{"compound": "Tl8K2Se5", "space_group": "I422, no. 97", "method": "r2SCAN+rVV10", "crystal density [g/cm³]": 7.51, "energy above the convex hull of competing phases [meV/atom]": -4, "atomization energy per atom [eV per atom]": 2.89}
{"compound": "K3AcI6", "space_group": "R-3", "method": "r2SCAN+rVV10", "crystal density [g/cm³]": 3.64, "energy above the convex hull of competing phases [meV/atom]": 62, "atomization energy per atom [eV per atom]": 3.22}
{"compound": "Ta3LiB6", "space_group": "Amm2, no. 38", "method": "GGA-PBE", "crystal density [g/cm³]": 10.34, "energy above the convex hull of competing phases [meV/atom]": 84, "atomization energy per atom [eV per atom]": 6.92, "Fermi-level density of states [per eV per atom]": 0.52}
{"compound": "AuKO", "space_group": "I4/mmm, no. 139", "method": "r²SCAN", "crystal density [g/cm³]": 6.44, "energy above the convex hull of competing phases [meV/atom]": -67, "atomization energy per atom [eV per atom]": 3.33}